DFT results

r²SCAN+rVV10 gives amorphous Ta0.72Si0.21Ti0.07O2.36 (remark: a learned potential made the glass) a harmonic heat capacity (100 K) of 0.142 J/(g K), a harmonic heat capacity (150 K) of 0.209 J/(g K), a harmonic heat capacity (200 K) of 0.262 J/(g K), a harmonic heat capacity (250 K) of 0.303 J/(g K), a harmonic heat capacity (300 K) of 0.335 J/(g K) and a harmonic heat capacity (400 K) of 0.379 J/(g K). r²SCAN+rVV10 gives amorphous Hf88Si12 oxynitride with 50% N (remark: a learned potential made the glass) a harmonic heat capacity (500 K) of 0.308 J/(g K) and a harmonic heat capacity (600 K) of 0.320 J/(g K). r²SCAN+rVV10 gives amorphous Zr0.86Bi0.09Ti0.05Ox (remark: a learned potential made the glass) a harmonic heat capacity (500 K) of 0.506 J/(g K) and a harmonic heat capacity (600 K) of 0.523 J/(g K). r²SCAN+rVV10 predicts that amorphous Ta0.58Bi0.19Ti0.16Hf0.07O2.2 (remark: a learned potential made the glass) has a harmonic heat capacity (500 K) of 0.354 J/(g K) and a harmonic heat capacity (600 K) of 0.366 J/(g K). r²SCAN+rVV10 predicts that amorphous Te0.35Ge0.33Se0.32 (remark: a learned potential made the glass) has a harmonic heat capacity (500 K) of 0.261 J/(g K) and a harmonic heat capacity (600 K) of 0.263 J/(g K). r²SCAN+rVV10 predicts that amorphous Al75Zr20Ti5 oxide (remark: a learned potential made the glass) has a harmonic heat capacity (100 K) of 0.201 J/(g K), a harmonic heat capacity (150 K) of 0.348 J/(g K), a harmonic heat capacity (200 K) of 0.475 J/(g K), a harmonic heat capacity (250 K) of 0.577 J/(g K), a harmonic heat capacity (300 K) of 0.657 J/(g K) and a harmonic heat capacity (400 K) of 0.765 J/(g K). r²SCAN+rVV10 gives amorphous Te-Ag-Sb (25 at.% Ag and 25 at.% Sb, balance Te) (remark: a learned potential made the glass) a harmonic heat capacity (500 K) of 0.204 J/(g K) and a harmonic heat capacity (600 K) of 0.205 J/(g K). r²SCAN+rVV10 predicts that amorphous Si0.55La0.36Mg0.09O1.73 (remark: a learned potential made the glass) has a harmonic heat capacity (100 K) of 0.209 J/(g K), a harmonic heat capacity (150 K) of 0.306 J/(g K), a harmonic heat capacity (200 K) of 0.382 J/(g K), a harmonic heat capacity (250 K) of 0.442 J/(g K), a harmonic heat capacity (300 K) of 0.489 J/(g K) and a harmonic heat capacity (400 K) of 0.558 J/(g K).